Computed values

K3Tl3SnBr8 (R-3m); hybrid DFT (HSE06); calculated band-gap energy 3.7 eV
intermetallic MgZr2Pt2 (P4/mbm); DFT (r2SCAN); calculated band-gap energy 0.0 eV
AgAu7Ga2 (I4/mmm); hybrid DFT (HSE06); calculated band-gap energy 0.0 eV
barium molybdenum oxide (BaMo2O6) (P-31m); SOGGA; calculated band-gap energy 0.0 eV
SnV3Br8 (R-3m); r2SCAN+U+rVV10; calculated band-gap energy 2.6 eV
marcasite LiO2 (Pnnm); hybrid DFT (HSE06); calculated band-gap energy 2.3 eV
intermetallic Y3Mg3PdAu2 (P-62m); DFT (r2SCAN); calculated band-gap energy 0.0 eV
PtIrI6Br (P312); hybrid DFT (HSE06); calculated band-gap energy 1.0 eV
hafnium tantalum nitride (HfTa5N6) (P-6m2); HISS; calculated band-gap energy 0.0 eV
La2NSeF (P2_1/m); DFT (r2SCAN); calculated band-gap energy 2.2 eV
Cu2MgSiSe2Te2 (C2); evGW0@r2SCAN; calculated band-gap energy 1.5 eV
lanthanum niobium oxide (La3NbO7) (Pnma), (100) biaxial strain, ε = +2.4%; GW (G0W0@r2SCAN); calculated band-gap energy 4.8 eV [lab value: unstrained La3NbO7 (phase not stated): band gap = 3.9 eV (powder)]
Lu2S2Te (P-3m1); hybrid DFT (HSE06); calculated band-gap energy 2.2 eV
potassium barium tantalum oxide (K2BaTa2O7) (I4/mmm); DFT (PBEsol); calculated band-gap energy 2.1 eV
ScAuSnS2Se(010) slab (Cmcm), film thickness 14.0 Å; hybrid DFT (HSE06); calculated band-gap energy 1.7 eV
intermetallic Zr6HfAl (P-6m2), using the Ti6HfAl cell parameters; hybrid DFT (HSE06); calculated band-gap energy 0.0 eV